Calculated properties

r²SCAN+rVV10 predicts that SrCaSi in #62 has a unit cell volume (Z = 4) of 359.3 Å³ and a volume per atom of 29.94 Å³.